DFT results

According to r²SCAN+rVV10, tetragonal SrTaCN (P4/nmm) has a volume of the unit cell (8 atoms) of 127.8 Å³. At the AM05 level, rhombohedral MgGeN<sub>2</sub> (magnesium germanium nitride) (R3m) shows a volume of the unit cell (hexagonal axes, Z = 3) of 147.3 Å³. At the MACE-MPA-0 (machine-learned potential) level, orthorhombic Zr<sub>4</sub>PtCu (Cmmm) shows a volume of the unit cell of 237.0 Å³ and a number of atoms in the cell of 12. At the PBEsol level, trigonal CsYCdCl<sub>6</sub> (P312) shows a volume of the unit cell (Z = 1) of 307.7 Å³. At the PBE level, cubic gallium(III) nitride shows a volume of the unit cell (Z = 4) of 94.18 Å³. According to r²SCAN+SOC, orthorhombic WMoIrCo (Pmmm) has a volume of the unit cell (4 atoms) of 55.42 Å³ and a volume per atom of 13.86 Å³. At the MACE-MPA-0 (machine-learned potential) level, rhombohedral LiBiSe<sub>2</sub> (R3m) (remark: doubtful: it relaxed to a cell whose proportions differ from the given one's by over 8%) shows a volume of the unit cell (hexagonal axes, Z = 3) of 381.7 Å³. At the PBEsol level, hexagonal CsTaS<sub>3</sub> (P6<sub>3</sub>mc) shows a volume of the unit cell (Z = 2) of 270.3 Å³. At the PBEsol level, rhombohedral Mg<sub>5</sub>S<sub>4</sub>Se (R3m) shows a volume of the unit cell (hexagonal axes, 30 atoms) of 696.5 Å³. According to HSE06, α-quartz germania (P3<sub>1</sub>21) has a volume of the unit cell of 126.5 Å³ and a number of formula units Z of 3. At the BEEF-vdW level, monoclinic LuBiO<sub>4</sub> (C2/c) shows a volume of the unit cell of 321.2 Å³ and a number of formula units Z of 4. According to r2SCAN, monoclinic Bi<sub>2</sub>Te<sub>2</sub>O<sub>7</sub> (C2/m) has a volume of the unit cell of 370.4 Å³, a number of formula units Z of 2 and a volume per atom of 16.84 Å³. At the vdW-DF-cx level, triclinic HInO3S (P-1) shows a volume of the unit cell (Z = 2) of 149.7 Å³ and a volume per atom of 12.47 Å³. According to PBEsol, Pd6Ni2AuSn3 (C2/m) has a volume of the unit cell of 367.0 Å³, a number of formula units Z of 2 and a volume per atom of 15.29 Å³. At the PET-OMat-S (machine-learned potential) level, LiIO3 (P63) shows a volume of the unit cell (10 atoms) of 138.7 Å³. At the r2SCAN level, RhRu2O6 (C2/m) shows a volume of the unit cell (36 atoms) of 374.8 Å³ and a volume per atom of 10.41 Å³. At the HSE06 level, trigonal Tl<sub>6</sub>PdO<sub>3</sub> (P-31m) shows a volume of the unit cell (Z = 1) of 223.5 Å³. According to r2SCAN, rhombohedral In<sub>7</sub>GaP<sub>5</sub>Sb<sub>3</sub> (R3m) has a volume of the unit cell (hexagonal axes, 48 atoms) of 1361 Å³. According to PBE, rhombohedral Cd<sub>2</sub>GeSiO<sub>6</sub> (R3) has a volume of the unit cell (hexagonal axes, 30 atoms) of 339.7 Å³. According to MACE-MPA-0 (machine-learned potential), α-Ga<sub>4</sub>GeO<sub>8</sub> has a volume of the unit cell (26 atoms) of 293.9 Å³ and a volume per atom of 11.30 Å³. At the SCAN level, SrCaSn2O6 (Fm-3m) shows a volume of the unit cell of 526.4 Å³ and a number of atoms in the cell of 40. According to PBEsol+D3, monoclinic Cu<sub>3</sub>In<sub>2</sub>AlO<sub>6</sub> (C2/m) has a volume of the unit cell of 295.4 Å³ and a number of atoms in the cell of 24. At the LAK level, L12 Pt<sub>3</sub>Ag (Pm-3m) shows a volume of the unit cell (4 atoms) of 66.59 Å³. According to r2SCAN, tetragonal Tm<sub>2</sub>Ni<sub>2</sub>Sn (P4/mbm) has a volume of the unit cell of 187.3 Å³ and a number of formula units Z of 2. At the PBE level, cubic Rb<sub>2</sub>AgCrF<sub>6</sub> (Fm-3m) shows a volume of the unit cell (40 atoms) of 672.7 Å³. At the rev-vdW-DF2 level, trigonal TiSn<sub>3</sub>S<sub>7</sub>Te (P3m1) shows a volume of the unit cell (12 atoms) of 277.5 Å³. At the r²SCAN+rVV10 level, tetragonal Li<sub>2</sub>InAlTe<sub>4</sub> (I-4) shows a volume of the unit cell of 498.2 Å³ and a number of formula units Z of 2. According to r2SCAN, BaCaTiO4 (P21/c) has a volume of the unit cell of 449.4 Å³, a number of formula units Z of 4 and a volume per atom of 16.05 Å³. According to PBEsol, AlNiO3 (R3c) has a volume of the unit cell (hexagonal axes, 30 atoms) of 261.7 Å³ and a volume per atom of 8.723 Å³. According to PBE, rock-salt CrN (Fm-3m) (remark: not the ground state) has a volume of the unit cell (8 atoms) of 71.28 Å³. At the r2SCAN level, rhombohedral GaIr(BO<sub>3</sub>)<sub>2</sub> (R-3) shows a volume of the unit cell (hexagonal axes, 30 atoms) of 267.6 Å³ and a volume per atom of 8.920 Å³. At the PBE0 level, monoclinic Tl<sub>11</sub>CuPa<sub>4</sub>F<sub>32</sub> (Pm) shows a volume of the unit cell (48 atoms) of 960.0 Å³.